Calculated properties

SOGGA gives a neutral Ru vacancy (next to 3 Ga and 5 Ti) in Ti2Ru3Ga in P-3m1 (36-atom cell, from the pure elements) (remark: doubtful: it includes the strain energy of another functional's geometry) a defect formation energy of 2.5 eV.
GGA-PBEsol gives AgCuCdSnSe4 in C2, No. 5 an atomic volume of 26 Å³ per atom.
r²SCAN predicts that Ca3Cu4Ga4 in I-43m, No. 217 has an atomic volume of 19 Å³ per atom.
r2SCAN+rVV10 and r2SCAN predicts that Ba2ZnSbN in P21/m, No. 11 has a mean LO phonon frequency ωLO of 28 meV.
r2SCAN+SOC gives the (010) surface of LaInO3 in P21/m (8.2 Å film) (remark: doubtful: it includes the strain energy of another functional's geometry) a γ_surf of 0.9 J m⁻².
r²SCAN predicts that TaNbIr6 in P4/mmm has an optical absorption per unit volume of a small spherical particle in water between 400 and 700 nm of 5.5 μm²/μm³ and an optical absorption per unit volume of a small spherical particle in water between 700 and 1350 nm of 3.2 μm²/μm³.
r2SCAN+rVV10 and r2SCAN predicts that GePO3F in P21/c has a ν of the strongest IR band of 1066 cm^-1, a maximum IR mode intensity of 1346 km/mol, an infrared intensity sum of 4270 km/mol and a highest longitudinal-optic (LO) polar mode frequency of 1217 cm^-1.
r²SCAN gives FeIr2 in Cm, No. 8 an elastic constant C44 of 154 GPa, an elastic constant C55 of 150 GPa, an elastic constant C66 of 123 GPa, an elastic constant C15 of -32.4 GPa, an elastic constant C25 of 9.3 GPa and an elastic constant C35 of 32.7 GPa.
GGA-PBEsol gives the (100) face of Sr2PtZn in P21/m, No. 11 (slab thickness = 5.8 Å) a mean density of states in a window of roughly ±0.2 eV centred on EF of 0.533 states/eV per atom.
r2SCAN+U predicts that FeNbF6 in P-1, No. 2 has a Curie transition temperature of 52 K, a mean-field ordering temperature of 80 K, a Curie–Weiss temperature of -41 K, a spin-wave bandwidth of 43 meV, a spin-wave stiffness constant D of 55 meV Å² and an exchange stiffness of 0.58 pJ/m.
r2SCAN+rVV10 gives Li2Ba2ThS5 in C2/m, No. 12 a hole effective mass at 13° from the normal to the ab plane of 0.39 m_e, a hole mass along the b-axis of 4.2 m_e and a hole eff. mass (13° from a) of 6.7 m_e.
r2SCAN+rVV10 gives ScGe2BiTe5 in P3m1, No. 156 ((0001) plane strained biaxially by -3%, remaining dimensions unchanged) (remark: doubtful: two programs disagree under rev-vdW-DF2) an electron band mass of 0.46 m_e.
r²SCAN gives La2IrPd3Ga4 in P-4m2 a La 5d electron count per atom (filled states) of 2.0, an occupied La 5d band center relative to the Fermi level of -2.62 eV, a La 4f electron count per atom (filled states) of 0.2, an occupied La 4f band center relative to the Fermi level of -1.92 eV, an Ir 5d electron count per atom (filled states) of 8.1 and an occupied Ir 5d band center relative to the Fermi level of -2.73 eV.
r2SCAN+SOC predicts that La6Al2O in Fm-3m, No. 225 (uniaxial strain ∥ [110]: +1.5%) has an atomic volume of 29 Å³ per atom.
r2SCAN+U gives BaCo2(PO4)2 in P21/c, No. 14 a Pugh's ductility index (B/G) of 2.24, a vl of 5.13 km/s, a speed of sound (transverse waves) of 2.71 km/s, a Debye-averaged speed of sound of 3.03 km/s, a TD of 371 K and a glass limit of κ_lat of 0.99 W m-1 K-1.
r²SCAN gives trirutile MgTa2O6 (temp. 600 K) a cubic force at classical thermal amplitudes (% of harmonic) of 20, a percent of heat-carrying phonon scattering due to four-phonon processes of 20 and a percentage contribution of tunneling to thermal conductivity of 24.
r²SCAN predicts that Li2PaF7 in C2/c, No. 15 has a ΔE_hull of 10 meV/atom, a cohesive energy Ec of 5.26 eV per atom, a volumetric mass density of 5.32 g/cc and a formation enthalpy with spin-orbit coupling of -3.708 eV per atom.
r²SCAN gives Y4IrAl in F-43m a number of interstitial electrons per formula unit of 0.17.
r²SCAN gives Zr3Co4Ge2Si2 in Immm, No. 71 a magnetic moment per atom of 0.0 Bohr magnetons per atom.
r²SCAN gives La2Bi4O9 in C2, No. 5 (remark: signs depend on the cell's orientation) a bare electronic contribution to r43 of 0.37 pm/V, a bare electronic contribution to r22 of 1.68 pm/V, a bare electronic contribution to r63 of -0.17 pm/V, a bare electronic contribution to r32 of 0.35 pm/V, a bare electronic contribution to r61 of 0.30 pm/V and a bare electronic contribution to r12 of 0.31 pm/V.
r2SCAN+rVV10 predicts that Sn3Sb2Te6 in R-3m has a volumetric mass density of 6.37 g/cc, a signed distance to the hull of all other phases (positive above) of 2 meV/atom and a cohesive energy Ec of 3.00 eV per atom.
r2SCAN shifted to the HSE06 gap gives BaCa2MoN4 in Pmn21, No. 31 a long-wavelength refractive index of 2.30, a high-frequency dielectric constant of 5.30, a RI at 589 nm of 2.42, a birefringence in the long-wavelength limit of 0.021, a birefringence (λ = 589 nm) of 0.028 and an Abbe number (νd) of 15.
r2SCAN+rVV10 predicts that Sr(NH3)2Cl2 in C2/m has an effective mass of holes at 3° to the c-axis of 2.2 m_e, a hole mass along the b-axis of 3.7 m_e and a mh at 3° to the (100) plane normal of 4.2 m_e.
r2SCAN+U predicts that Magnéli phase V5O9 in P-1 has a V-projected mean phonon frequency of 294 cm^-1 and an O-projected mean phonon frequency of 423 cm^-1.